Computed values

r2SCAN+rVV10 run on Tl3Er2ScTe6 [C2/m] finished: electron m* (∥ a) = 0.45 mₑ, electron effective mass along [010] = 0.54 mₑ, out-of-plane (⊥ ab) electron effective mass m* = 12 mₑ
r²SCAN run on Pb2CuUS5 [Cmc21] finished: me* along c = 6.7 mₑ, electron m* (∥ a) = 11 mₑ
r2SCAN+rVV10 run on Cs2LiPuI6 [C2/m] finished: electron effective mass along [010] = 11 mₑ
r2SCAN+rVV10 run on C4H16N2O10 [P-1] finished: effective electron mass at 9° to the [01−1] direction = 1.9 mₑ, effective electron mass at 15° to the [1−1−1] direction = 4.2 mₑ, electron effective mass at 19° from the a axis = 7.8 mₑ
r2SCAN+rVV10 run on C30H30N4O8 [P-1] finished: electron effective mass at 5° from the a axis = 2.2 mₑ, effective electron mass at 11° to the [01−1] direction = 4.5 mₑ, effective electron mass at 12° to the [1−1−1] direction = 31 mₑ
r²SCAN run on K3Tl3SnO8 [R-3m] finished: me* in the ab plane = 0.31 mₑ, me* along c = 0.51 mₑ
r2SCAN+rVV10 run on BiSAt [P21/m] finished: electron effective mass along [010] = 0.15 mₑ, effective electron mass at 16° to the [10−1] direction = 0.24 mₑ, effective electron mass at 19° to the [101] direction = 1.3 mₑ
r2SCAN+rVV10 run on Ca(O2)Cl2 [C2/m] finished: electron effective mass along [010] = 15 mₑ, electron effective mass at 7° from the a axis = 49 mₑ
r2SCAN+rVV10 run on Cs3Au2Br11 [P21/c] finished: me* (24° from a*) = 2.1 mₑ, effective electron mass at 2° to the [10−1] direction = 3.0 mₑ, electron effective mass along [010] = 3.1 mₑ
r2SCAN+rVV10 run on RbNaTl2Br4 [P2/m] finished: effective electron mass at 15° to the [101] direction = 0.48 mₑ, electron effective mass along [010] = 0.61 mₑ, effective electron mass at 15° to the [10−1] direction = 0.89 mₑ
r²SCAN run on ordered Mg0.5Zn0.5O [R-3m] finished: me* in the ab plane = 0.69 mₑ, me* along c = 0.30 mₑ
r2SCAN+rVV10 run on Cs2Li2TeSe [P4mm] finished: me* in the ab plane = 0.48 mₑ